When AlB2-type VB2 is calculated with DFT (r2SCAN), the unit cell volume (Z = 1) is 23.31 Å³ and the volume per atom is 7.771 Å³.